TiWAl6 (C2/m, monoclinic) / MACE-MPA-0 (machine-learned potential) (remark: without LO-TO splitting) / maximum zone-center phonon frequency (no LO-TO splitting): 350 cm-1
CaPdBi2 (Cmcm, orthorhombic) / r2SCAN+rVV10 / width of the hyperbolic region: 0.00 eV / mean imaginary part of the interband dielectric function from 800 to 2500 nm: 30
AgCd2AlS4 (I-42m, tetragonal), free holes / r2SCAN + SOC / maximum power factor per unit relaxation time (PF/τ) at 300 K: 29 ×10¹⁰ W/(m K² s) / maximum power factor per unit relaxation time (PF/τ) at 600 K: 41 ×10¹⁰ W/(m K² s) / maximum power factor per unit relaxation time (PF/τ) at 900 K: 44 ×10¹⁰ W/(m K² s)
TlBiTe2 (R-3m, rhombohedral), point defect Bi(i) / r2SCAN+rVV10 with HSE06 band edges (remark: further charges may be stable) / (+2/+3) triple donor level above the valence band: 0.31 eV / (+2/+3) triple donor level below the conduction band: 0.36 eV / (+1/+2) double donor level above the valence band: 0.36 eV / (+1/+2) double donor level below the conduction band: 0.30 eV / (-1/+1) transition level above the valence band: 0.48 eV / (-1/+1) transition level below the conduction band: 0.19 eV
NbFePt6 (P4/mmm, tetragonal) / r2SCAN / 11 component of the elastic stiffness tensor in Voigt notation: 337 GPa / 12 component of the elastic stiffness tensor in Voigt notation: 221 GPa / 13 component of the elastic stiffness tensor in Voigt notation: 210 GPa / 33 component of the elastic stiffness tensor in Voigt notation: 351 GPa / 44 component of the elastic stiffness tensor in Voigt notation: 133 GPa / 66 component of the elastic stiffness tensor in Voigt notation: 112 GPa
Ni3Cu3Zn2B (P-62m, hexagonal) / r2SCAN / mean atoms-in-molecules (AIM) charge on Ni: -0.05 e / mean atoms-in-molecules (AIM) charge on Cu: 0.01 e / mean atoms-in-molecules (AIM) charge on Zn: 0.16 e / mean atoms-in-molecules (AIM) charge on B: -0.20 e
HfRhSn(10-11) surface (P-62m, hexagonal) / r2SCAN / γ_surf: 1.48 J/m²
baddeleyite-type HfO2, (Ti(Hf) + Si(Hf)) complex / r2SCAN / (0/+1) donor level above the valence band: 0.20 eV / (-1/0) acceptor level above the valence band: 3.30 eV / (-2/-1) double acceptor level above the valence band: 4.02 eV
LaY2Co2 (C2/c, monoclinic) / r2SCAN (remark: metallic, and in good metals electrons carry most of the heat) / Pugh's ratio B/G: 2.52 / vl: 3.21 km s⁻¹ / sound velocity vT (shear mode): 1.63 km s⁻¹ / average elastic wave velocity vm: 1.83 km s⁻¹ / Debye temperature: 189 K / minimum lattice thermal conductivity: 0.44 W/mK
BaO2 (C2/c, monoclinic), hole trapped by its own lattice distortion / r2SCAN / trapping energy: 0.92 eV / level energy relative to the VBM (E − E_VBM): 2.20 eV / energy cost of the lattice distortion: 1.28 eV / hopping barrier: 0.25 eV
NiIrZnSn (F-43m, cubic) / r2SCAN / spectral reflectance R(λ) at 450 nm: 40 % / spectral reflectance R(λ) at 550 nm: 46 % / spectral reflectance R(λ) at 633 nm: 49 % / spectral reflectance R(λ) at 650 nm: 50 %
MgIn8 (I4/mmm, tetragonal) / r2SCAN / 400–700 nm absorption cross section per volume of a sphere in water in the small-particle limit: 3.2 μm²/μm³ / 700–1350 nm absorption cross section per volume of a sphere in water in the small-particle limit: 0.90 μm²/μm³